Within r²SCAN+rVV10, K3MnPu2S6 in C2/m is found to have a magnetization M of 1.17 μB/atom.

Pt3Si in I4/mcm was studied in LDA, where its N(E) within ~0.4 eV of EF equals 0.371 states/eV per atom.

RuPb2 in I4/mcm was studied in r²SCAN, where its N(E) within ~0.2 eV of EF equals 0.803 states/eV per atom.

Zr4PdPtNi2Si4 in Pm was studied in PBEsol+DMFT, where its highest long-lived on-site d-electron moment in the paramagnetic (PM) phase equals 0.021 μ_B and its largest instantaneous d-shell moment m_inst equals 1.024 μ_B.

Hf3RhO in Cmcm was studied in r²SCAN, where its reflectance (λ = 450 nm) equals 47 %, its reflectance (λ = 550 nm) equals 49 %, its reflectance (λ = 633 nm) equals 52 % and its reflectance (λ = 650 nm) equals 52 %.

A vanadium dopant on a Zr site in a-Zr18.18Al18.18O63.64 (mean of the individual site values) was studied in HSE06 (remark: this method missed its lab check; a learned potential made the glass), where its vertical transition level (-1 → 0) relative to the valence band maximum equals 1.52 eV, its E_CBM − ε_vert(-1→0) equals 3.76 eV, its vertical transition level (-2 → -1) relative to the valence band maximum equals 3.15 eV and its E_CBM − ε_vert(-2→-1) equals 2.12 eV.

Within r²SCAN, from the Fermi surface, Sc2SbS in Pnma is found to have an average Drude plasma frequency of 2.25 eV.

K3LiCr2O8 in P-3m1 was studied in HSE06, where its calculated band-gap energy equals 4.39 eV.